Computed values

1. manganese(II) selenide [P6₃mc]: PET-OMat-S+D3(BJ) (machine-learned potential) (remark: not the ground state) conventional cell volume (Z = 2) 99.74 Å³
2. NpPd₅Al₂ intermetallic [I4/mmm]: PBEsol (remark: not the ground state) conventional cell volume (Z = 2) 250.2 Å³
3. zirconium titanium vanadium nitride ZrTiVN₃ [P3m1]: MACE-MPA-0 (machine-learned potential) conventional cell volume (Z = 1) 60.74 Å³
4. sodium lanthanum tin oxide NaLaSn₂O₆ [I4̄2m]: r2SCAN conventional cell volume (Z = 2) 257.8 Å³
5. calcium silver zinc telluride Ca₅Ag₁₂ZnTe₁₂ [P3̄1m]: HSEsol conventional cell volume 779.4 Å³, number of atoms in the cell 30
6. Ta₃MnRu₂ intermetallic [P4/mmm]: MACE-MPA-0 (machine-learned potential) conventional cell volume 91.97 Å³, number of atoms in the cell 6, volume per atom 15.33 Å³
7. indium aluminum gallium oxide In₂AlGaO₆ [R3]: PET-OMAD-S+D3(BJ) (machine-learned potential) conventional cell volume (hexagonal axes) 321.5 Å³, number of atoms in the cell 30
8. CsGeBr3 [P4/mmm]: PBEsol conventional cell volume 164.8 Å³, number of atoms in the cell 5
9. LaNb₂Si₂C [P4/mmm]: MACE-MPA-0 (machine-learned potential) conventional cell volume 106.1 Å³, number of formula units Z 1, volume per atom 17.68 Å³
10. Cs8Br3Cl4F [C2/m]: r2SCAN+rVV10 conventional cell volume (Z = 2) 1337 Å³
11. PbCO2Cl [C2/m]: r2SCAN conventional cell volume 330.0 Å³, number of atoms in the cell 20
12. TaCr intermetallic [Pm3̄m]: MS2 conventional cell volume (2 atoms) 28.98 Å³
13. cobalt platinum silicide Co₂PtSi₆ [P3̄m1]: PBEsol conventional cell volume 122.1 Å³, number of atoms in the cell 9, volume per atom 13.56 Å³
14. Sn₂GeSi [Pm]: PBE conventional cell volume 346.0 Å³, number of formula units Z 3
15. Ta₃Mn₂Pd intermetallic [P4/mmm]: PBEsol conventional cell volume 87.80 Å³, number of formula units Z 1
16. tantalum niobium indium antimonide Ta₂Nb₄InSb [Pmmm]: r2SCAN conventional cell volume (8 atoms) 148.4 Å³
17. strontium rhodium copper antimonide Sr₂Rh₃CuSb₄ [P4̄m2]: r2SCAN conventional cell volume (10 atoms) 222.4 Å³, volume per atom 22.24 Å³
18. Hf₄CN [Cmmm]: r2SCAN conventional cell volume 188.7 Å³, number of formula units Z 2
19. Hg₂CdSeTe₂ [P3m1]: r2SCAN conventional cell volume (6 atoms) 200.1 Å³
20. In₃AsS₆ [P1̄]: r2SCAN+rVV10 conventional cell volume 455.0 Å³, number of formula units Z 2
21. SrCa intermetallic [P4/mmm]: PBEsol conventional cell volume (2 atoms) 92.10 Å³, volume per atom 46.05 Å³
22. Ti₂HfNbRu₄ intermetallic [P4/mmm]: HSE06 conventional cell volume (Z = 1) 121.8 Å³, volume per atom 15.22 Å³
23. C₂₀H₁₀O₄ [P1̄]: r2SCAN+rVV10 conventional cell volume 679.3 Å³, number of atoms in the cell 68
24. neptunium osmium silicide NpOs₂Si₂ [I4/mmm]: HSE06 conventional cell volume 168.2 Å³, number of atoms in the cell 10, volume per atom 16.82 Å³